Calculated properties

Within r²SCAN+rVV10, Nb2PdS6 (C2/m, #12) is found to have a plasma frequency for light polarized along b of 2.67 eV, a ħω_p,c of 0.81 eV and a ħω_p (largest principal component) of 2.67 eV.